DFT results

With r2SCAN+rVV10, we obtain for Zn3BeS4 [P-43m] a unit cell volume (Z = 1) of 144.0 Å³. Calculations on Al6CuRh5 [Cmmm] with HSE12 yield a unit cell volume (24 atoms) of 313.3 Å³. Calculations on N4Nb2VZr [Pmm2] with r2SCAN yield a unit cell volume of 84.08 Å³, a number of atoms in the cell of 8 and a volume per atom of 10.51 Å³. Calculations on Ge3SiTi4 [Cm] with PBE yield a unit cell volume of 279.6 Å³, a number of atoms in the cell of 16 and a volume per atom of 17.48 Å³. With LDA, we obtain for ScPd [Pm-3m] a unit cell volume of 33.63 Å³ and a number of formula units Z of 1. Calculations on ZB InP with HSE06 yield a unit cell volume (Z = 4) of 205.8 Å³. Calculations on Al2Pd [Fm-3m] with r2SCAN yield a unit cell volume of 205.6 Å³, a number of formula units Z of 4 and a volume per atom of 17.13 Å³. With MACE-MPA-0 (machine-learned potential), we obtain for N3WZr2 [Immm] a unit cell volume of 138.2 Å³ and a number of formula units Z of 2. Calculations on LaY2AlC [P4/mmm] with PBEsol yield a unit cell volume (Z = 1) of 120.7 Å³. Calculations on Cu2GaGeLa [I4mm] with LDA yield a unit cell volume of 172.9 Å³ and a number of formula units Z of 2. Calculations on InIr2Mg [Fm-3m] with TM yield a unit cell volume (16 atoms) of 249.4 Å³. Calculations on Au4Hg2MgPr2 [R-3m] with r2SCAN yield a unit cell volume (hexagonal axes) of 616.7 Å³ and a number of atoms in the cell of 27. With MS0, we obtain for Na2AcYTe2S2 [P2/m] a unit cell volume (8 atoms) of 242.6 Å³ and a volume per atom of 30.32 Å³. Calculations on ClNa2Te2Y [P-3m1] with r2SCAN yield a unit cell volume of 173.6 Å³ and a number of formula units Z of 1. Calculations on Cd4HgS3Te2 [Cm] with r2SCAN yield a unit cell volume of 580.8 Å³ and a number of atoms in the cell of 20. Calculations on Ni3GaBi2 [R-3m] with r2SCAN yield a unit cell volume (hexagonal axes, Z = 3) of 304.2 Å³ and a volume per atom of 16.90 Å³.